Computed values

crystal  symmetry  system  functional  γ [mJ/(mol K²)]  observed
Ta2V2CN  P3m1, trigonal  keeping the Ta2Nb2CN lattice  PBEsol+DMFT  11.478  -
HfNi7  P-6m2  -  PBEsol+DMFT  63.568  -
SrRhGe3  I4mm, tetragonal  -  PBEsol+DMFT  4.185  -
CaTi2Ga4  I4/mmm, tetragonal  -  PBEsol+DMFT  20.160  -
TaW4MoN6  P-6m2, hexagonal  -  PBEsol+DMFT  14.40  -
Rh5GaP  P4/mmm, tetragonal  -  PBEsol+DMFT  13.265  -
Cs2NiRhS4  P2/c, monoclinic  under uniaxial strain of -3% in the [010] direction  PBEsol+DMFT  29.024  -
Ta2V  P4/mmm  -  PBEsol+DMFT  13.638  -
Y2FeAl4Ga2  I4/mmm, tetragonal  -  PBEsol+DMFT  28.170  -
RuFeP2  Pmc21, orthorhombic  -  PBEsol+DMFT  8.164  -
BaPdN  P42/mmc, tetragonal  -  PBEsol+DMFT  3.333  -
fcc Fe  Fm-3m  -1% uniaxial strain along [110]  PBEsol+DMFT  23.64  unstrained Fe (α, Im-3m): Sommerfeld coefficient 5.02 mJ/(mol K²) (low-temperature heat capacity)